C₁₂N₂F₁₀ (space group C2/c) by r2SCAN+rVV10 → electron effective mass me* at 4° to [101̄] 0.90 m_0, effective mass of electrons along the crystallographic b axis 12 m_0, electron effective mass me* at 30° from the (001) normal 12 m_0
CoNiZnSn (space group F-43m) by r2SCAN meta-GGA → free-carrier plasma energy without interband screening 6.21 eV, lowest plasmon energy 17.64 eV, solar absorptance αs (opaque) 44 %, visible light transmittance of a 10 nm film 28 %, average interband ε₂ between 800 and 2500 nm 8.5
Hf₃ScP₄ (space group Pm3̄m), compare: mixture by DFT (PBEsol) → volume calculated with the PBEsol functional 17.49 Å^3/atom, energy of formation ΔEf (GGA-PBEsol) -1.392 eV atom⁻¹
MoCr₂O₈ (space group Cmm2) by r2SCAN+U+rVV10 → hole density-of-states effective mass 17 m_0, NV (300 K) 1.7e+21 cm⁻³, energy offset ΔE to the next same-spin valence band 0.00 eV
PaCa₂Na₃S₆ (space group C2/m) by r2SCAN meta-GGA → E(VB) − E(VB−1) 0.13 eV
Ru₂YGe₂ (space group I4/mmm) by r2SCAN meta-GGA → plasma frequency along the a axis 3.8 eV, ħω_p,c 5.2 eV
Ga₂BaTe₄ (space group P4/nbm) by r2SCAN+rVV10 → upper limit of the phonon spectrum 237 cm^-1, zone-center wavenumber νLO of the highest longitudinal mode 237 cm^-1, ⟨ωph⟩ 113 cm^-1, TD derived from the average phonon frequency 217 K, largest gap in the phonon spectrum 27 cm^-1, ZPE 21.0 meV/atom
K2YInCl6 (space group R3) by r2SCAN+rVV10 → calculated band gap Eg 3.85 eV
erbium antimonide/InAlP₂(110) contact by r2SCAN meta-GGA → specific interfacial energy 0.36 J/m^2
face-centered cubic aluminum(111)/orthorhombic Pt₃Ge₂(001) stack by r2SCAN+rVV10 → ideal work of separation 2.47 J/m^2, minimum atom–atom distance between film and substrate 2.40 Å, Φ(Al) − Φ(Pt₃Ge₂) -0.841 eV
VNp₂K₂S₆ (space group C2/m) by r2SCAN+rVV10 → mean net atomic charge of K from Bader analysis 0.82 e, mean net atomic charge of Np from Bader analysis 2.00 e, mean net atomic charge of V from Bader analysis 1.41 e, mean net atomic charge of S from Bader analysis -1.18 e
Ba3Sr2Au4 (space group C2/m) by r2SCAN meta-GGA → interband part of Im ε(ω) at a photon energy of 0.5 eV 41, interband part of Im ε(ω) at a photon energy of 0.75 eV 28, interband part of Im ε(ω) at a photon energy of 1 eV 28, interband part of Im ε(ω) at a photon energy of 1.25 eV 24, interband part of Im ε(ω) at a photon energy of 1.5 eV 17, interband part of Im ε(ω) at a photon energy of 2 eV 7.4
Pd₁₂ScLa₃ (space group P4/mmm), neutral lanthanum self-interstitial, relative to the pure elements, supercell of 32 atoms by r2SCAN meta-GGA → energy of formation 5.35 eV
hexagonal titanium diboride (101̄2)/rhombohedral NaTlO₂(101̄4) stack by r2SCAN+rVV10 (remark: this method failed a lab check: work of separation) → ideal work of separation 3.04 J/m^2
cubic titanium monocarbide, conduction electrons by r2SCAN with spin–orbit coupling (remark: The undoped crystal's own electrons and holes change the coefficient by 10 μV/K or more up to 10²¹ per cm³ at 300 K, up to 10²¹ at 600 K and up to 10²¹ at 900 K, and the second set's often at heavier doping and lower temperature too. Those values hang on the overlap, and on giving electrons and holes the same relaxation time. r2SCAN can close a real gap. HSE06 gives these bands no gap) → S (900 K, doping 1e+18 cm⁻³) -12 μV/K, S (900 K, doping 1e+19 cm⁻³) -12 μV/K, S (900 K, doping 1e+20 cm⁻³) -12 μV/K, S (900 K, doping 1e+21 cm⁻³) -15 μV/K
AgAl₃B₄O₁₂ (space group R32) by r2SCAN meta-GGA → total magnetic moment per atom 0.10 μB per atom
TiNiK₂S₄ (space group C2/c) by r2SCAN+rVV10 → effective mass of electrons along the crystallographic c axis 12 m_0
Al₄SiC₄ (space group Pnma), temperature: 900, bands: hse06, carriers: holes, doping: 19 by perturbation theory (r2SCAN) → AMSET input high-frequency relative permittivity 7.1
langbeinite-type Mn₂Be₃K₂F₁₂ by r2SCAN+U shifted to the HSE06 gap → direct-transition absorption onset at α = 10 × 10⁴ cm⁻¹ 9.53 eV, α at 589 nm (direct transitions only) 0.00 per μm, theoretical maximum power conversion efficiency of a 0.5 μm thick solar cell from direct absorption 0.0 %
LaRhGe (space group P21/c) by r2SCAN meta-GGA → free-carrier plasma energy without interband screening 1.97 eV, minimum unscreened plasma energy over polarizations 1.73 eV, lowest plasmon energy 13.39 eV, solar absorptance αs (opaque) 48 %, visible light transmittance of a 10 nm film 21 %, hyperbolic spectral bandwidth Δ(ħω) 0.00 eV
ZnBeO2 (space group I-42d), (102) surface by r2SCAN meta-GGA → surface ionisation energy 6.64 eV
MgNb2O4 (space group Pbcm), (011) surface, ending in half a plane of Nb over 2 O by r2SCAN meta-GGA → E − E_VBM of occupied surface states 0.33 eV, unoccupied surface-state depth (Ec − Ess) 0.71 eV, directionally averaged tensile surface stress 1.8 N/m
MoIn₁₈N₂₀ (space group Pmn2₁) by r2SCAN meta-GGA → modulus of elasticity in shear 51 GPa, E 135 GPa
Tl₂S (thallous sulfide) (space group P3̄m1), (0001) surface plane by r2SCAN+rVV10 → specific surface energy 0.18 J/m^2
Nd₃NS₃ (space group Pnma) by r2SCAN meta-GGA → effective hole mass along the crystallographic c axis 0.96 m_0, hole effective mass along b 2.4 m_0, hole eff. mass (a direction) 2.6 m_0
Ir₃DyB₂ (space group P6/mmm) by r2SCAN meta-GGA → electric field gradient asymmetry η at the boron nucleus 0.00
cubic VBaO₃ by r2SCAN+U → reflectance (λ = 450 nm) 27 %, reflectance (λ = 550 nm) 23 %, reflectance (λ = 633 nm) 16 %, reflectance (λ = 650 nm) 14 %
CdAg₄Si₂S₇ (space group Cc), hydrogen interstitial by r2SCAN with HSE06 band edges → ε(+1/−1) − Ev 1.31 eV, Ec − ε(+1/−1) 1.07 eV
ZnSi2O5 (space group C2/c) by HSE06 hybrid DFT → calculated minimum vertical band gap 5.864 eV
Ag₃YOBr₃Cl (space group P4/nmm) by r2SCAN meta-GGA → mass per unit volume 5.78 g/cm^3, decomposition energy ΔEd (compound minus competing phases) 45 meV/atom, cohesive energy per atom 3.72 eV atom⁻¹
Co₃AgBa₂F₁₂ (space group C2/m) by r2SCAN+U → E_form -2.78 eV atom⁻¹
strontium(111) on a baddeleyite-structured zirconia(1̄11) substrate by r2SCAN+rVV10 with HSE06 band edges → electron Schottky barrier 0.68 eV